VH2(110)/Gd2O3(110) interface by r2SCAN+rVV10 => minimum atom–atom distance between film and substrate 1.93 Å, interface dipole potential step ΔV 1.86 eV
TaB(010)/GeAsSe(001) interface by r2SCAN+rVV10 => minimum atom–atom distance between film and substrate 2.36 Å, interface dipole potential step ΔV -0.61 eV
MoP(10-11)/Cu2CdSiSe4(110) interface by r2SCAN+rVV10 => minimum atom–atom distance between film and substrate 2.33 Å, interface dipole potential step ΔV 0.06 eV
TaP(101)/Ca3GeO(110) interface by r2SCAN+rVV10 => minimum atom–atom distance between film and substrate 2.31 Å, interface dipole potential step ΔV 1.46 eV
R-3m Sb(0001) on F-43m ZnS(110) by r2SCAN+rVV10 => minimum atom–atom distance between film and substrate 2.90 Å, interface dipole potential step ΔV -0.550 eV
Au(111)/BeP2(110) interface by r2SCAN+rVV10 => minimum atom–atom distance between film and substrate 2.33 Å, interface dipole potential step ΔV -0.128 eV
bcc W(110)/Ge2ON2(110) interface by r2SCAN+rVV10 => minimum atom–atom distance between film and substrate 1.97 Å, interface dipole potential step ΔV 0.18 eV
TaN(11-20) [P-62m]/Sr3Ti2O7(001) interface by r2SCAN+rVV10 => minimum atom–atom distance between film and substrate 2.75 Å
SiO2(100) [P4_12_12]/MgNb2O6(010) interface by r2SCAN+rVV10 => minimum atom–atom distance between film and substrate 1.66 Å, interface dipole potential step ΔV 1.81 eV
MnGa(001)/RbCaF3(100) interface by r2SCAN+rVV10 => minimum atom–atom distance between film and substrate 2.03 Å
trigonal SiO2(10-10)/AlGaN2(100) [wurtzite (11-20)] interface by r2SCAN+rVV10 => minimum atom–atom distance between film and substrate 1.74 Å
MoSi2(101)/CuScS2(11-20) interface by r2SCAN+rVV10 => minimum atom–atom distance between film and substrate 2.21 Å, interface dipole potential step ΔV 0.914 eV
CoSi(111)/La2GeI2(0001) interface by r2SCAN+rVV10 => minimum atom–atom distance between film and substrate 2.64 Å, interface dipole potential step ΔV 0.62 eV
Pt(100)/Cu2S(101) interface by r2SCAN+rVV10 => minimum atom–atom distance between film and substrate 2.28 Å, interface dipole potential step ΔV 0.889 eV
PdSi(011)/Cu2ZnSnS4(100) interface by r2SCAN+rVV10 => minimum atom–atom distance between film and substrate 2.10 Å, interface dipole potential step ΔV 0.0262 eV
Dy(10-10)/KAlF4(001) interface by r2SCAN+rVV10 => minimum atom–atom distance between film and substrate 2.11 Å, interface dipole potential step ΔV 3.30 eV
CdGeAs2(100)/InP(100) interface, fit 2 by r2SCAN+rVV10 => d_min across the interface 2.33 Å
Mo2N(001)/PbSe(100) interface by r2SCAN+rVV10 => minimum atom–atom distance between film and substrate 2.68 Å
Pd4S(110)/CaMg2Bi2(10-11) interface by r2SCAN+rVV10 => minimum atom–atom distance between film and substrate 2.56 Å
B13C2(01-12)/La2Si2O7(011) interface by r2SCAN+rVV10 => minimum atom–atom distance between film and substrate 1.47 Å, interface dipole potential step ΔV 3.56 eV
YPt3(100)/Bi2O2Se(101) interface by r2SCAN+rVV10 => minimum atom–atom distance between film and substrate 2.49 Å
TaN(10-10) [P-62m]/Ba4Ta2O9(0001) interface by r2SCAN+rVV10 => minimum atom–atom distance between film and substrate 2.04 Å
NbB2(10-11)/LaOCl(001) interface by r2SCAN+rVV10 => minimum atom–atom distance between film and substrate 2.70 Å, interface dipole potential step ΔV 0.57 eV
LaNi2(111)/Al(111) interface by r2SCAN+rVV10 => minimum atom–atom distance between film and substrate 2.43 Å
V2C(110)/Te(10-10) interface by r2SCAN+rVV10 => minimum atom–atom distance between film and substrate 2.57 Å, interface dipole potential step ΔV -1.01 eV
ZrN(100)/BaHCl(001) interface by r2SCAN+rVV10 => minimum atom–atom distance between film and substrate 2.92 Å, interface dipole potential step ΔV -0.07 eV
TeO3(10-11)/NiWO4(010) interface by r2SCAN+rVV10 => minimum atom–atom distance between film and substrate 1.89 Å, interface dipole potential step ΔV 1.93 eV
Pd(111)/Ti3Se4(10-10) interface by r2SCAN+rVV10 => minimum atom–atom distance between film and substrate 2.33 Å, ΔΦ (film relative to the substrate) 1.72 eV
Nb(100)/NbP(001) interface by r2SCAN+rVV10 => minimum atom–atom distance between film and substrate 2.67 Å
Fddd TiSi2(010) on Cmc21 Mg2PN3(100) by r2SCAN+rVV10 => minimum atom–atom distance between film and substrate 1.83 Å, interface dipole potential step ΔV 2.38 eV
Fd-3m YRh2(110) on F-43m ZnS(110) by r2SCAN+rVV10 => minimum atom–atom distance between film and substrate 2.29 Å, interface dipole potential step ΔV -0.815 eV
TbMg(100)/AgAlS2(101) interface by r2SCAN+rVV10 => minimum atom–atom distance between film and substrate 2.53 Å, interface dipole potential step ΔV -1.27 eV